Computed values

r2SCAN meta-GGA gives Ca₈In (I4/mmm) (remark: metallic, and in good metals electrons carry most of the heat) a Pugh's ratio B/G of 1.63, a longitudinal elastic wave velocity (v_l) of 4.23 km s⁻¹, a v_t of 2.46 km s⁻¹, a mean acoustic wave velocity of 2.73 km s⁻¹, a θ_Debye of 241 K and a glass limit of κ_lat of 0.45 W m⁻¹ K⁻¹.
r2SCAN+rVV10 shifted to the HSE06 gap predicts that K3LaEr2S6 (C2/m) (remark: 4f levels left out) has an energy at which direct absorption first reaches 1 per micrometre of 3.82 eV, a calculated offset of the absorption onset above the band gap of 0.48 eV, an energy at which direct absorption first reaches 10 per micrometre of 3.99 eV, an optical absorption coefficient for vertical transitions at a wavelength of 589 nm of 0.00 per μm and a limiting efficiency of a 0.5-micrometre-thick solar cell based on the direct absorption spectrum of 0.2 %.
r2SCAN+rVV10 gives CsNpCl₆ (R3̄m) a separation of the two highest valence bands in the VBM spin channel of 0.30 eV.
DFT-LDA predicts that Ca₂MnO₃ (Immm) (+1.2% uniaxial strain along [010]) has an average electron effective mass of 1.55 m₀.
r2SCAN meta-GGA gives CuAg3Au2 (P-1) a copper electric field gradient (V_zz) of -0.99 ×10²¹ V/m², a η_Q(Cu) of 0.25, a Cu quadrupolar coupling magnitude of 5.26 MHz and a position of the highest-frequency peak in the copper NQR spectrum of 2.66 MHz.
PBEsol+SOC gives Fe₂Cu₃Ge (P6₃/mmc) a net magnetic moment μ of 0.84 μ_B/atom.
r2SCAN meta-GGA predicts that the (010) surface of CrSb2 (Pnnm) (ending in half a plane of Cr over Sb) has an azimuthally averaged tensile surface stress of -0.1 N/m.
r2SCAN meta-GGA gives Ca₈CuN₂ (C2/m) a copper electric field gradient (V_zz) of -2.25 ×10²¹ V/m², a η_Q(Cu) of 0.68, a Cu quadrupolar coupling magnitude of 12.0 MHz, a position of the highest-frequency peak in the copper NQR spectrum of 6.42 MHz, a nitrogen electric field gradient (V_zz) of -0.95 ×10²¹ V/m² and a η_Q(N) of 0.32.
r2SCAN+rVV10 predicts that tetragonal InGaAs₂(100) [zincblende (110)] with an orthorhombic Ba₂ZnAs₂(110) overlayer has an interface separation energy of 0.706 J m-2, a shortest nearest-neighbour distance across the interface of 2.75 Å and an interface dipole potential step ΔV of -2.02 eV.
r2SCAN meta-GGA predicts that La3CuAg3 (Imm2) has an E_f of -0.24 eV atom⁻¹.
r2SCAN meta-GGA gives Y₂HfSi (Pbcm) (remark: the magnetic order is undecided) a net magnetic moment μ of 0.00 μ_B/atom.
r2SCAN+rVV10 gives Sn₃AsSe₂ (I4/mmm) a plasma frequency of 4.14 eV, a r.m.s. Fermi speed of 7.67 ×10⁵ m/s, a ρ_0λ product of 23.3 ×10⁻¹⁶ Ω m², a lowest plasma frequency ω_p of 2.29 eV, an ω_p,max of 4.80 eV and a resistivity × MFP along the best axis of 17.8 ×10⁻¹⁶ Ω m².
r2SCAN meta-GGA predicts that Mo2Ni6P3 (Pmmn) has a small-sphere absorption in water over the 400–700 nm range of 15 μm²/μm³ and a small-sphere absorption in water over the 700–1350 nm range of 4.6 μm²/μm³.
r2SCAN+D4 predicts that LaBiO₂I₂ (P4mm) has a mass per unit volume of 6.79 g/cm^3 and an energy relative to competing phases of 21 meV/atom.
r2SCAN+rVV10 gives amorphous Ge33S37Se30 (remark: a learned potential made the glass; this method failed its lab check; its conductivities tend to be low) an Allen–Feldman (AF) thermal conductivity at T = 300 K of 0.175 W m⁻¹ K⁻¹ and a thermal diffusivity D at T = 300 K of 0.136 mm²/s.
r2SCAN meta-GGA gives Sc₃Au₂In (P3̄m1) an imaginary dielectric function ε_2 (interband only) at 3 eV of 10 and an imaginary dielectric function ε_2 (interband only) at 5 eV of 7.6.
HSE06 hybrid DFT gives Y₄SnPTe₂ (P2/m) a calculated E_gap of 0.00 eV.
r2SCAN meta-GGA predicts that neodymium oxyselenide (Nd₂O₂Se) (P3̄m1) has an ab-plane hole mass of 0.64 m₀ and a m_h* along c of 3.1 m₀.
HSE06 hybrid DFT gives Sr₁₁Sb₁₀ (I4/mmm) a calculated E_gap of 0.00 eV.
HSE06 hybrid DFT gives the O vacancy paired with Zn-site Na in zinc oxide (ZnO) (remark: a level of Na_Zn may be missing) a pair binding energy (Na(Zn)′ + V(O)•• ⇌ (Na(Zn)–V(O))•, isolated defects minus complex) of 1.31 eV and a pair binding energy (Na(Zn)′ + V(O)× ⇌ (Na(Zn)–V(O))′, isolated defects minus complex) of 0.24 eV.
r2SCAN meta-GGA predicts that ZnBeSe₂ (Pmn2₁) has a root-mean-square displacement of Zn along one axis at 298 K of 0.102 Å, a root-mean-square displacement of Be along one axis at 298 K of 0.098 Å and a root-mean-square displacement of Se along one axis at 298 K of 0.084 Å.
r2SCAN meta-GGA gives ordered V₂W₀.₅Mo₂.₅ (P4/mmm) (remark: metallic, and in good metals electrons carry most of the heat) a Pugh's ratio B/G of 3.08, a longitudinal elastic wave velocity (v_l) of 6.02 km s⁻¹, a v_t of 2.86 km s⁻¹, a mean acoustic wave velocity of 3.22 km s⁻¹, a θ_Debye of 392 K and a glass limit of κ_lat of 1.1 W m⁻¹ K⁻¹.
ensemble Monte Carlo (on r2SCAN's valleys corrected by HSE06) predicts that Cu2BeGeS4 (I-42m) has a v_drift (electrons, F = 100 kV/cm) of 0.87 10⁷ cm/s.
r2SCAN meta-GGA gives beta-BBO (+1% uniaxial strain along [0001]) a strain energy of 0.202 meV/atom and a tension-positive uniaxial stress of 0.461 GPa.
r2SCAN meta-GGA gives Sr₃Au₄In (Immm) a small-sphere absorption in water over the 400–700 nm range of 28 μm²/μm³ and a small-sphere absorption in water over the 700–1350 nm range of 10 μm²/μm³.
r2SCAN+U shifted to the HSE06 gap predicts that BaNi(CO₃)₂ (R3̄m) has a n_∞ of 1.71, an ion-clamped dielectric constant of 2.93, a RI at 589 nm of 1.73, a long-wavelength Δn of 0.190, a birefringence at a wavelength of 589 nm of 0.202 and an Abbe value of 55.
r2SCAN with HSE06 band edges predicts that an interstitial Li atom in C-type lanthanum oxide (in the growth that favours it most) (remark: further charges may be stable) has a midgap formation energy of -1.18 eV.
r2SCAN meta-GGA predicts that Hf₄AlGe₇ (C2) has a unit-cell parameter a of 5.336 Å, a unit cell dimension b of 5.336 Å and a cell length c of 15.13 Å.
r2SCAN shifted to the HSE06 gap predicts that Eu₃BiO₇ (P1̄) has a calculated offset of the absorption onset above the band gap of 0.04 eV, an energy at which direct absorption first reaches 10 per micrometre of 2.64 eV, an optical absorption coefficient for vertical transitions at a wavelength of 589 nm of 0.00 per μm and a limiting efficiency of a 0.5-micrometre-thick solar cell based on the direct absorption spectrum of 10.8 %.
optPBE-vdW predicts that InBiSe2 (P4/mmm) has a volume per atom of 28.5 Å³/atom.
HSE06 hybrid DFT predicts that Rh₅Ni (P4/mmm) (-2% uniaxial strain along [001]) has a calculated E_gap of 0.00 eV.
r2SCAN+U gives MgNiO2 (I41/amd) (at 300 K) a 50% thermal conductivity accumulation frequency at 100 nm grain size of 142 cm-1 and a 90% thermal conductivity accumulation frequency at 100 nm grain size of 378 cm-1.